Calculated properties

monoclinic Cu3Te4 (copper telluride) [C2/m] | r²SCAN | unit cell volume (14 atoms) 361.8 Å³
monoclinic PdNb2S6 (palladium niobium sulfide) [C2/m] | rev-vdW-DF2 | cell volume (Z = 2) 346.7 Å³
rhombohedral LuIn3C6N12 [R3] | r²SCAN | unit-cell volume (hexagonal axes) 948.4 Å³ | number of formula units Z 3
monoclinic Ir-Zn compound IrZn13 [C2/m] | r²SCAN | cell volume V 401.0 Å³ | number of formula units Z 2 | volume per atom 14.32 Å³
anti-Ruddlesden-Popper Ca4Sb2O [I4/mmm] | r²SCAN+rVV10 | volume of the conventional unit cell (14 atoms) 353.2 Å³ | volume per atom 25.23 Å³
cubic Ce4C3N [Pm-3m] | r²SCAN | volume of the conventional unit cell 137.4 Å³ | number of atoms in the cell 8
rhombohedral La-Au-Cu compound LaAuCu2 [R3m] | MACE-MPA-0 (machine-learned potential) | unit-cell volume (hexagonal axes, 12 atoms) 248.5 Å³
orthorhombic WTiMo2Se8 (tungsten titanium molybdenum selenide) [Imm2] | r²SCAN+rVV10 | cell volume V (Z = 2) 504.6 Å³